Calculated properties

| formula | symmetry | case | functional | remark | midgap formation energy [eV] |
|---|---|---|---|---|---|
| ordered Ga₀.₈Al₀.₂Sb | #160 | Sb on the Ga site, Wyckoff site 3a, (x, y, z) = (0, 0, 0), atomic chemical potentials minimizing the defect formation energy | r²SCAN+rVV10 with HSE06 band edges | further charges may be stable | 1.47 |
| RhSbS₃ | #62 | Sb on the Rh site, at the chemical potential limit most favorable to the defect | r²SCAN with HSE06 band edges | - | 0.62 |